compound  space group  method  result
Hg$_{5}$Be$_{2}$Te$_{7}$  No. 166  GGA-PBEsol  volume of the conventional unit cell (hexagonal axes) 1042 Å³; number of formula units Z 3; volume per atom 24.81 Å³
BaAu$_{5}$  No. 191  GGA-PBE  unit-cell volume 137.0 Å³; number of atoms in the cell 6; volume per atom 22.84 Å³
TaIrTe$_{4}$  No. 31  r2SCAN+D3(BJ)  unit cell volume 638.2 Å³; number of atoms in the cell 24; volume per atom 26.59 Å³
Al$_{3}$CO$_{2}$  No. 1  r2SCAN+rVV10  unit cell volume (72 atoms) 740.9 Å³; volume per atom 10.29 Å³
ordered ZnS$_{0.75}$Se$_{0.25}$  No. 215  GGA-PBEsol  conventional cell volume (8 atoms) 160.0 Å³
AgPaSe3  R3c  r2SCAN+rVV10  cell volume V (hexagonal axes, Z = 6) 793.2 Å³
MgSn  No. 187  GGA-PBEsol  cell volume (Z = 1) 47.51 Å³
hcp La  No. 194  r2SCAN+SOC  cell volume V 75.94 Å³; number of atoms in the cell 2; volume per atom 37.97 Å³
ordered InSb$_{0.25}$As$_{0.75}$  No. 215  PW91  volume of the conventional unit cell (8 atoms) 248.1 Å³
MgCd2O3  Cmc21  GGA-PBE  cell volume (Z = 4) 346.1 Å³
MoVS$_{2}$Se$_{2}$  No. 156  PBE+D3(BJ)  unit cell volume (Z = 1) 108.5 Å³
YCrB$_{4}$  No. 55  r2SCAN+rVV10  cell volume 235.0 Å³; number of atoms in the cell 24; volume per atom 9.790 Å³
Rb4Au5  C2/m  r²SCAN  unit cell volume (18 atoms) 597.4 Å³
LaAlTcO$_{5}$  No. 15  r²SCAN  cell volume 409.3 Å³; number of atoms in the cell 32
IrPt2AgO6  R3  GGA-PBEsol  cell volume V (hexagonal axes) 349.9 Å³; number of formula units Z 3
HfAuIn  No. 216  LDA  cell volume V (Z = 4) 254.0 Å³